DFT results

With r²SCAN, we obtain for Cr₂Rh₉Pt (P1̄, No. 2) a net magnetic moment μ of 0.00 Bohr magnetons per atom.

Calculations on La₂Pd₄Cu₃ (Cmce, No. 64) with r²SCAN yield a density of states at the Fermi energy of 0.38 per eV per atom.

Calculations on Sn₂GeO₄ (P4₂/mbc, No. 135) with r²SCAN+rVV10 yield an E_form of -1.61 eV per atom.

Calculations on O substituting for As (O_As) in chalcopyrite MgSnAs₂ with r²SCAN+rVV10 with HSE06 band edges yield a ZPL energy for hole capture by the -1 charge state of 0.78 eV, a relaxation energy for hole capture in charge state -1 of 0.33 eV, an average phonon energy for hole capture in charge state -1 of 21 meV, a Huang–Rhys factor (lower bound) for hole capture in the -1 charge state of 16.2, a classical barrier ΔEb for non-radiative hole capture in the -1 charge state of 0.15 eV and an emission peak energy for radiative hole capture in charge state -1 of 0.44 eV.

With r²SCAN, we obtain for Sc₆PdAl₅ (Cmmm, No. 65) a second-order elastic constant C44 of 75.5 GPa, a second-order elastic constant C55 of 81.4 GPa and a second-order elastic constant C66 of 12.6 GPa.

With HSE, we obtain for SrAgO₂ (C2/m, No. 12) a calculated band-gap energy of 1.89 eV.

Calculations on the (110) facet of SrP₃ (C2/m, No. 12) (outermost layer Sr, subsurface P) with r²SCAN yield a work function φ of 3.67 eV.

Calculations on C14 TiMn₂ with r²SCAN yield a (ρλ)_max (worst transport axis) of 42.4 ×10⁻¹⁶ Ω m².

With r²SCAN+U, we obtain for Li₂MgFeF₆ (P1, No. 1) a hull distance of 24 meV per atom and a crystallographic density Dx of 3.36 g/cc.

Calculations on HfNb₂C₂ (Immm, No. 71) with r²SCAN yield a Nb quadrupolar coupling constant CQ (absolute value) of 88.2 MHz, a highest pure quadrupole resonance frequency of niobium of 14.5 MHz, an electric field gradient Vzz at C of -0.56 ×10²¹ V/m² and a (Vxx − Vyy)/Vzz at the C site of 0.02.

With r²SCAN, we obtain for Hf₃NbAl₂C₂ (P3m1, No. 156) a density of states at the Fermi energy of 0.30 per eV per atom.

Calculations on Zr₄Ta₂Ga₃C₃ (C2/c, No. 15) with r²SCAN yield a mean Bader effective charge QB of Zr of 1.64 e, a mean Bader effective charge QB of Ta of 1.33 e, a mean Bader effective charge QB of Ga of -0.97 e and a mean Bader effective charge QB of C of -2.11 e.

Calculations on Ca2PdPtSn4 (Amm2) with r²SCAN yield an electric field gradient Vzz at Pd of -1.84 ×10²¹ V/m², a Pd quadrupolar coupling constant CQ (absolute value) of 29.3 MHz and a highest pure quadrupole resonance frequency of palladium of 8.44 MHz.

Calculations on the Y₂Ti₂O₇(110)/GaSb(110) interface with r²SCAN+rVV10 yield a shortest interfacial contact distance of 1.95 Å.

With r²SCAN, we obtain for tridymite-type aluminum orthophosphate (P6₃mc, No. 186) a largest electronic linear electro-optic coefficient r^el of 0.23 pm/V.

Calculations on amorphous Sb20Te80 with HSE (remark: a learned potential made the glass) yield a calculated bandgap without tail states of 1.023 eV.

Calculations on Tl₂IF (Pnma, No. 62) with r²SCAN+rVV10 yield an electric field gradient Vzz at I of 4.88 ×10²¹ V/m², a (Vxx − Vyy)/Vzz at the I site of 0.68, an I quadrupolar coupling constant CQ (absolute value) of 81.2 MHz, a highest pure quadrupole resonance frequency of iodine of 22.6 MHz, an electric field gradient Vzz at F of 1.93 ×10²¹ V/m² and a (Vxx − Vyy)/Vzz at the F site of 0.11.

Calculations on a Mg–Ti defect pair (Mg_Si–Ti_Si) in beta-trisilicon tetranitride (P6₃/m, No. 176) with r²SCAN (remark: the host may rearrange around Mg_Si–Ti_Si(+1)) yield a (+1/0) level relative to the valence band maximum of -0.17 eV.

With r²SCAN+U+rVV10, we obtain for C₁₂H₁₈Dy₂N₂NiO₂₀ (P1̄, No. 2) an E_form of -1.18 eV per atom.

With r²SCANh, we obtain for Bi₈Ir₇O₂₉(BO₃) (P1, No. 1) a V/N of 12.6 A^3/atom.

Calculations on GaAl₃PAs₃ (Cm, No. 8) (biaxial ε∥ = -1%, (010) plane) with GGA-PBEsol yield a static dielectric constant of 11.9.

Calculations on an atomically thin sheet of W₃MoS₄Te₄ (Cm, No. 8) (1L nanosheet) with rVV10 yield a cleaving energy of 0.39 J m-2.

Calculations on Ba₂AmWO₆ (C2/m, No. 12) with r²SCAN+U yield an effective electron mass in the b direction of 1.4 mₑ, an electron effective mass along the a axis of 1.5 mₑ and an electron effective mass perpendicular to the ab plane of 15 mₑ.

With r²SCAN with HSE06 band edges, we obtain for Cl substituting for O (Cl_O) in Pr₅Si₂O₈(SeO₃)₃F (P1̄, No. 2) (Wyckoff 2i, x = 0.36, y = 0.67, z = 0.09, growth conditions giving the defect its lowest formation energy) a formation energy with the Fermi level at midgap of 2.00 eV.

With r²SCAN+rVV10 with HSE06 band edges, we obtain for Co substituting for Au (Co_Au) in K₃Au₃Sb₂ (R3̄m, No. 166) a number of unpaired electrons per defect of charge +1 of 3 and a number of unpaired electrons per defect of charge 0 of 2.

With GGA-PBEsol, we obtain for Hg₇Se₅Te₂ (R3m, No. 160) (biaxial ε∥ = -1.5%, (0001) plane) a V/N of 30.1 A^3/atom.

Calculations on the Ag(110)/KNO₃(112̄0) interface, lattice match 2 with r²SCAN+rVV10 (remark: this method failed a lab check: work of separation) yield a work of separation of 0.339 J m-2.

Calculations on YbFeON (Pca2₁, No. 29) with r²SCAN yield a shortest Fe–N bond length of 1.87 Å, a shortest Fe–O bond length of 2.08 Å and a shortest Yb–O bond length of 2.20 Å.

With r²SCAN+rVV10, we obtain for BaFeC (P4/nmm) an E_exf of 64.5 meV/Å^2, an E_exf per atom of 137 meV per atom, a N(EF) of the monolayer of 1.08 per eV per atom, a work function of the layer of 3.17 eV and a layer thickness z_max − z_min from atomic coordinates of 5.27 Å.

Calculations on Ba₃Er₂Cu₂PtO₁₀ (C2/m, No. 12) (for T = 600 K) with r²SCAN yield a frequency below which phonons contribute 50% of κL of 49 cm⁻¹ and a frequency below which phonons contribute 90% of κL of 184 cm⁻¹.

Calculations on LiFeSi₂O₆ (P2₁/c, No. 14) (for T = 600 K) with r²SCAN+U yield a median vg of heat-carrying phonons along the κ_max direction of 2.8 km s⁻¹ and a median lifetime of heat-carrying phonons along the direction of highest thermal conductivity of 0.80 ps.

Calculations on Zn₇P₁₀ (Fdd2, No. 43) with r²SCAN yield a modulus of elasticity in shear of 47.4 GPa, an E of 118 GPa, a Poisson ratio (ν) of 0.24, a crystallographic density Dx of 4.17 g/cc, an inverse volume compressibility of 75.2 GPa and a universal anisotropy index A^U of 0.45.